Calculated properties

Mg7 Sn1 (P-6m2); DFT-PBEsol; ΔE_f: -0.1 eV per atom
Be2 K2 Mg1 Se4 (C2/m); DFT-r2SCAN; ΔE_f: -1.2 eV per atom
Mg6Bi2AsN (Fm-3m); DFT-r2SCAN; ΔE_f: -0.5 eV per atom
O3 Pu1 (Pm-3m); DFT-r2SCAN; ΔE_f: -2.5 eV per atom
Co4 Ge2 Nb3 Si2 (Immm); DFT-HSE06; ΔE_f: -0.4 eV per atom
Nb1 O1 Ti2 (Cmmm); DFT-r2SCAN; ΔE_f: -1.4 eV per atom
La3Mo14O30 (P1); r²SCAN+U; ΔE_f: -2.3 eV per atom
Cd1 Pd3 (P63/mmc); DFT-r2SCAN; ΔE_f: -0.3 eV per atom
Ga2 Mo1 (Cmcm); r²SCAN+rVV10; ΔE_f: -0.2 eV per atom
TlCePdSe3 (P21/m); r²SCAN+rVV10; ΔE_f: -1.1 eV per atom
Al1 Ge6 Pr2 (C2/m); DFT-r2SCAN; ΔE_f: -0.5 eV per atom
Mg2 O4 Zr1 (Pbam); DFT-PBEsol; ΔE_f: -3.0 eV per atom
Au1 Br3 I2 Rb6 (C2/m); r²SCAN+rVV10; ΔE_f: -1.6 eV per atom
InMoIr2 (P4/mmm); RPA@r²SCAN; ΔE_f: -0.2 eV per atom
N1 P1 Zr3 (Cmcm); DFT-r2SCAN; ΔE_f: -1.6 eV per atom
Cd1 Ga15 Hg7 In1 O32 (R3m); r²SCAN+rVV10; ΔE_f: -1.6 eV per atom